DFT results

| Formula | Space group | System | Theory | Remark | Result |
|---|---|---|---|---|---|
| SrLa2S2F4 | I4/mmm | - | HISS+SOC | - | lowest optical phonon frequency at Γ (imaginary shown as negative) 75.27 cm^-1 |
| 4H-SnS2 | - | - | r²SCAN+rVV10 | - | CBM effective mass 0.42 m₀ |
| tantalum niobium oxide TaNbO5 | Pmc2_1 | - | TPSS | doubtful: it includes the strain energy of another functional's geometry | ΔHf -2.57 eV per atom |
| intermetallic ScFeAl | Amm2 | - | the RPA on formation and cohesion (on r²SCAN's orbitals) | - | E_coh (RPA) 4.17 eV per atom; energy of formation from the elements within the RPA -0.382 eV per atom |
| Zn3TeSe2(010) | Cc | outermost layer ZnTeSe, subsurface Zn, from the bulk band edges | DFT-HSE06 | - | CBM depth below vacuum 3.73 eV |
| ordered Zn0.2Cd0.8S0.4Te0.6 | R3m | - | rSCAN | doubtful: it includes the strain energy of another functional's geometry | ΔHf -0.62 eV per atom |
| platinum gallium silicide PtGaSi | P4/nmm | - | optB86b-vdW | - | ΔHf -0.51 eV per atom |
| Y6InP2S3 | C2/m | - | DFT-r2SCAN | - | cell volume per atom 23.2 Å³/atom |
| lanthanum chromium ruthenium oxide LaCrRuO6 | P-1 | - | DFT-HSE06 | - | maximum magnitude of the atomic-sphere moment μ(Cr) 1.68 μB; maximum magnitude of the atomic-sphere moment μ(Ru) 1.61 μB; maximum magnitude of the atomic-sphere moment μ(O) 0.16 μB |
| intermetallic FePd2Al3 | P-3m1 | - | DFT-PBEsol | not the ground state | cell volume per atom 13.3 Å³/atom |
| barium strontium platinum oxide BaSrPtO3 | C2/m | - | DFT-r2SCAN | - | formation energy relative to the convex hull 6 meV/atom; cohesive energy Ec 5.23 eV per atom; crystal density 7.88 g/cc; ΔEf with SOC -2.225 eV per atom |
| potassium terbium tin chloride KTbSnCl6 | P-31c | - | DFT-HSE06 | 4f levels left out | calculated min. direct gap 4.98 eV; calculated band-gap energy (incl. SOC) 4.75 eV; calculated direct band gap with SOC 4.81 eV |
| Rb3Li4Mg4H5F10 | Cmmm | - | the Bethe-Salpeter equation (on r²SCAN's bands) | - | BSE-calculated electron–hole binding energy of the lowest-lying spin-singlet exciton 1.474 eV; singlet–triplet energy gap ΔEST 1111.9 meV; f_osc (first bright exciton, optimal polarization) 20.2 per nm³; first bright exciton's total oscillator strength 6.75 per nm³; offset above S1 of the lowest singlet exciton that is not optically dark 0.000 meV; energy offset ΔE of the lowest optically bright exciton from the lowest singlet state 0.000 meV |
| intermetallic CrRh2Ir | P4/mmm | - | DFT-r2SCAN | - | principal EFG component Vzz at the Cr site 0.63 ×10²¹ V/m²; EFG asymmetry (Cr) 0.00; modulus of the chromium nuclear quadrupole coupling e²Qq/h 2.29 MHz; highest pure quadrupole resonance frequency of chromium 1.15 MHz; principal EFG component Vzz at the Rh site -2.07 ×10²¹ V/m²; EFG asymmetry (Rh) 0.48 |
| Rb2VTeSe2 | C2/m | - | r²SCAN+rVV10 | - | energy offset ΔE to the next same-spin valence band 0.01 eV |
| intermetallic La3RuPt | Pnma | - | DFT-r2SCAN | - | NN La–Ru separation 2.46 angstrom; NN La–Pt separation 3.01 angstrom |